DFT results

TaNb₂Pd₈ intermetallic (C2/m) by r2SCAN => wavelength of the dip in R(λ) 460 nm, reflectance at the dip 54 %